{"formula": "LaGa2", "sg": "P6/mmm, #191", "xc": "revPBE", "conventional cell volume (3 atoms) [Å³]": 74.72}
{"formula": "LiOs2P2", "sg": "I4/mmm, #139", "xc": "r²SCAN", "conventional cell volume [Å³]": 147.8, "number of formula units Z": 2, "volume per atom [Å³]": 14.78}
{"formula": "KMgBi", "sg": "P4/nmm, #129", "xc": "r2SCAN+rVV10", "conventional cell volume (Z = 2) [Å³]": 197.9}
{"formula": "stannite Cu2ZnSnSe4", "xc": "HSE", "conventional cell volume (16 atoms) [Å³]": 375.2}
{"formula": "Mg8Hg3NbTe12", "sg": "P1, #1", "xc": "r2SCAN+rVV10", "conventional cell volume [Å³]": 810.0, "number of atoms in the cell": 24}
{"formula": "YScAlN3", "sg": "Imm2", "xc": "LDA", "conventional cell volume (Z = 2) [Å³]": 134.4, "volume per atom [Å³]": 11.20}
{"formula": "Hf2ZrPt9", "sg": "P4/mmm, #123", "xc": "r²SCAN", "conventional cell volume (Z = 1) [Å³]": 193.7, "volume per atom [Å³]": 16.14}
{"formula": "Tl2Hg3S4", "sg": "C2, #5", "xc": "optB88-vdW", "conventional cell volume (Z = 2) [Å³]": 488.0, "volume per atom [Å³]": 27.11}